First-principles data

La3Cu3Sb4 (I-43d), Cu vacancy, in the growth that favours it most
functional: r2SCAN with HSE06 band edges
formation energy with Fermi level in mid gap: 0.18 eV

WS2 (0001) covered by TiSi (001)
functional: r2SCAN+rVV10
remark: this method failed a lab check: work of separation
work of separation: 0.59 J/m²

MnGe2Cl6 (C2/m, monoclinic)
functional: r2SCAN+U+rVV10
energy above hull: 37 meV/atom
density: 3.25 g/cm³

Fe2Rh3 (I4/mmm, tetragonal)
functional: DFT (r2SCAN)
field gradient Vzz (Fe): 0.82 ×10²¹ V/m²
field gradient's asymmetry (Fe): 0.00

AgSc6S4 (Cmcm), elements: metals
functional: DFT (r2SCAN)
energy of the cheapest swap of two unlike atoms: 2.93 eV

Tl2BiScTe4 (P2/m)
functional: r2SCAN+rVV10 shifted to the HSE06 gap
refractive index at long wavelengths: 3.75
electronic permittivity: 14.1
refractive index at 589 nm: 5.18
birefringence at long wavelengths: 0.129
birefringence at 589 nm: 0.479
onset of direct absorption at 1 per μm: 1.82 eV

MnSiPO (Pmc21, orthorhombic)
functional: DFT (r2SCAN)
bulk modulus: 60 GPa

DyRhIn5 (P4/mmm, tetragonal)
functional: DFT (r2SCAN)
unscreened plasma energy of free electrons: 4.94 eV
least unscreened plasma energy over polarisations: 4.18 eV
lowest plasmon: 12.39 eV
plasmonic quality −ε1/ε2 at 633 nm: 0.04
sunlight absorbed by an opaque piece: 39 %
daylight through a 10 nm film: 18 %

CsCl-type LiPd (Pm-3m, cubic), (111) in-plane biaxial strain of +1%
functional: hybrid DFT (HSE06)
lowest optical phonon at the zone centre (negative if imaginary): 347.8 cm⁻¹

InSbSe (Pnma, orthorhombic)
functional: r2SCAN+rVV10
density: 5.92 g/cm³
energy above competing phases: -20 meV/atom
cohesive energy: 3.17 eV/atom

CaAgAu (Imm2)
functional: DFT (r2SCAN)
absorption of a small sphere in water (400 to 700 nm): 32 μm²/μm³
absorption of a small sphere in water (700 to 1350 nm): 8.3 μm²/μm³

ordered BeSe0.5S0.5 (P-4m2, tetragonal), mobile electrons
functional: HSE06 with spin–orbit coupling
Seebeck coefficient at 300 K (doping 1e+18 per cm³): -356 μV/K
Seebeck coefficient at 300 K (doping 1e+19 per cm³): -171 μV/K
Seebeck coefficient at 300 K (doping 1e+20 per cm³): -58 μV/K